First-principles data

Compound  Symmetry  Method  Minimum optical phonon frequency ω_min at the Γ point (imaginary modes negative) [cm⁻¹]
In4BPSb4  R3m, No. 160  r2SCAN  26.95